hexagonal CoTiSc (space group P$\bar{6}$2m) by r²SCAN -> absorption of a small sphere in water (400 to 700 nm) 9.7 μm²/μm³, absorption of a small sphere in water (700 to 1350 nm) 4.8 μm²/μm³
rhombohedral Sc$_4$CuYS$_8$ (space group R3m) by r²SCAN -> largest Pockels coefficient 4.48 pm/V, largest n3r 83.2 pm/V, largest n3r over the permittivity along the field 6.00 pm/V
tetragonal Zn$_2$Rh$_5$Cr (space group I4/mmm) by r²SCAN -> states at the Fermi level 0.64 per eV per atom
monoclinic Sn$_3$ZrS$_7$Se (space group Pm) by r²SCAN+D3(BJ) -> formation energy -0.85 eV/atom
rhombohedral Ir$_2$RhTi$_4$ (space group R$\bar{3}$m) by r²SCAN -> interband ε2 (3 eV) 23, interband ε2 (5 eV) 13
orthorhombic Zn$_3$Ca$_2$ (space group Cmcm) by r²SCAN -> resistivity times mean free path along worst axis 18.2 ×10⁻¹⁶ Ω m²
trigonal MoW$_3$Te$_2$Se$_2$S$_4$ (space group P3m1) by r²SCAN+rVV10 (remark: metallic, and in good metals electrons carry most of the heat) -> bulk over shear modulus 1.44, longitudinal sound speed 3.60 km/s, transverse sound speed 2.16 km/s, mean sound speed 2.39 km/s, Debye temperature 260 K, minimum lattice thermal conductivity 0.59 W/(m K)
tetragonal AlMg$_2$AgSe$_4$ (space group I$\bar{4}$2m) by r²SCAN+rVV10 -> mean phonon frequency (Ag) 73 cm-1, mean phonon frequency (Mg) 249 cm-1, mean phonon frequency (Al) 317 cm-1, mean phonon frequency (Se) 144 cm-1
tetragonal Sn$_2$Cu$_2$Gd (space group P4/nmm) by r²SCAN -> electrons per atom (filled shells, Gd 5d) 2.2, band centre from the Fermi level (filled shells, Gd 5d) -2.37 eV, electrons per atom (filled shells, Gd 4f) 7.1, band centre from the Fermi level (filled shells, Gd 4f) -5.99 eV, electrons per atom (filled shells, Cu 3d) 9.7, band centre from the Fermi level (filled shells, Cu 3d) -3.48 eV
orthorhombic Ru$_6$Sc$_5$Si (space group Immm) by r²SCAN -> wavelength (dip in reflectance) 620 nm, reflectance (dip in reflectance) 37 %
Li3Ag2AuF6 (space group C2/m) by r²SCAN -> lowest optical phonon at the zone centre (negative if imaginary) 74.39 cm⁻¹, mean electronic relative permittivity 4.028, long-wavelength refractive index (mean over directions) 2.007
orthorhombic C$_{14}$H$_8$N$_6$O$_4$Pb (space group P2$_1$2$_1$2) by r²SCAN+rVV10 -> elastic constant (C44) 2.1 GPa, elastic constant (C55) 5.8 GPa, elastic constant (C66) 31.7 GPa
monoclinic Pt$_5$Se$_4$ (space group P2$_1$/c), (100) facet, top layer Se, then Pt by r²SCAN -> outer atoms move out from slab middle (Se) -0.17 Å
tetragonal Ta$_3$BC$_2$ (space group I4/mmm) by r²SCAN -> resistivity times mean free path along worst axis 9.26 ×10⁻¹⁶ Ω m²
Rb2SnBrCl5 (space group I4mm) by r²SCAN+rVV10 -> field gradient Vzz (Br) 34.9 ×10²¹ V/m², field gradient's asymmetry (Br) 0.00, quadrupole coupling size (Br) 260 MHz, highest NQR line (Br) 130 MHz
Ba3MnTa4O15 (space group P4/mbm) by HSE06 -> theoretical band gap 2.19 eV
BaAl2H2 (space group P-3m1) by PBEsol (remark: doubtful) -> resistivity at 300 K 27.0 μΩ cm
tetragonal PaCoON (space group P4/mmm) by r²SCAN -> states at Fermi level with spin-orbit coupling 0.59 per eV per atom
tetragonal Sn$_3$Sr$_2$ (space group P4/mbm) by r²SCAN -> formation energy -0.63 eV/atom
rhombohedral AuNa$_3$S$_2$ (space group R$\bar{3}$c), temperature: 300 K by r²SCAN -> median free path (heat carriers) 24 nm, median speed (heat carriers) 1.8 km/s, median lifetime (heat carriers) 13 ps
Nb3Ni2Si (space group Fd-3m) by r²SCAN -> nearest neighbours (Ni–Si) 2.41 Å, nearest neighbours (Nb–Ni) 2.68 Å
phase III disodium sulfate by r²SCAN -> formation energy -1.97 eV/atom [measured: formation enthalpy -330.9 kcal/mol (III, 298 K)]
BaNdCuO2(BO3) (space group P4bm) by HSE06 -> electronic permittivity 4.03, refractive index 2.01, birefringence 0.139, reflectance below the gap 0.112, electronic polarisability 13.7 Å³ per formula unit
MgV2Se4 (space group C2/m) by r²SCAN shifted to the HSE06 gap -> theoretical onset above band gap 0.08 eV, onset of direct absorption at 10 per μm 1.63 eV, direct absorption at 589 nm 25 per μm, efficiency of an ideal solar cell 0.5 μm thick by direct absorption 30.1 %